Simulation summary

PET-OMat-S (machine-learned potential) run on Ga2In2NAs3 (space group R3m, #160) finished: unit cell volume (hexagonal axes) = 554.9 Å³, number of atoms in the cell = 24, volume per atom = 23.12 Å³
PW91 run on cubic double perovskite barium yttrium niobate finished: unit cell volume (Z = 4) = 614.3 Å³, volume per atom = 15.36 Å³
GGA-PBE run on CSi3 (space group P3m1, #156) finished: unit cell volume = 119.4 Å³, number of atoms in the cell = 8
PET-OMat-S (machine-learned potential) run on Ni2BaGeSi (space group I4mm, #107) finished: unit cell volume = 200.0 Å³, number of atoms in the cell = 10
optB86b-vdW run on Y4As3 (space group R-3m, #166) finished: unit cell volume (hexagonal axes, Z = 3) = 551.9 Å³
GGA-PBE run on InGa (space group Pm-3m) finished: unit cell volume = 47.40 Å³, number of atoms in the cell = 2, volume per atom = 23.70 Å³
r²SCAN run on HfNi6Sn (space group P-6m2) finished: unit cell volume (8 atoms) = 100.4 Å³
r²SCAN run on VB4 (space group Immm, #71) finished: unit cell volume (Z = 2) = 78.27 Å³